DFT results

r2SCAN run on CaMg2Bi2 in P-3m1, under 1 GPa finished: ΔV/V = -2.419 %
PET-OMat-S (machine-learned potential) run on MgCuAgZn6 in Cm finished: θ_D^el = 202.6 K
r²SCAN with HSE06 band edges run on chalcopyrite ZnSiAs2, Al incorporated on the Si sublattice (Al_{Si}), in the growth limit that most favours this defect finished: formation energy at the VBM for charge state 0 = 0.61 eV, formation energy at the VBM for charge state -1 = 0.64 eV
r2SCAN run on AgScTe2O8 in Cmmm finished: position of the reflectivity dip = 520 nm, reflectance at the dip = 13 %
PBEsol run on Sr4AsSbBr2 in P2/m (remark: doubtful) finished: total (electronic + ionic) dielectric constant = 14.8
r2SCAN run on K2AgAuF6 in I4/mmm finished: ΔE(VB1–VB2) = 1.31 eV
r²SCAN+rVV10 run on SrBiSb in P21/m finished: Fermi-level density of states = 0.16 per eV per atom
DD-RSH-CAM run on TiAs2O7 in C2/c, O vacancy (V_{O}), Wyckoff position 8f (0.24, 0.01, 0.92) (remark: further charges may be stable) finished: E(2+/0) - E_VBM = 3.52 eV, E_CBM - E(2+/0) = 2.92 eV
r2SCAN run on Ti4GeSbN2 in P-6m2 finished: ε_2 at 3 eV excluding the intraband (Drude) term = 11, ε_2 at 5 eV excluding the intraband (Drude) term = 9.7
r2SCAN run on SnGeP2 in Ima2 finished: Fermi-level density of states = 0.24 per eV per atom
r²SCAN+rVV10 run on Ag16Zn8FeSn7Te8S24(110) in Cm finished: E_surf = 0.62 J/m2
r²SCAN+SOC run on cubic CsClO4 finished: SOC-corrected r2SCAN band gap = 6.31 eV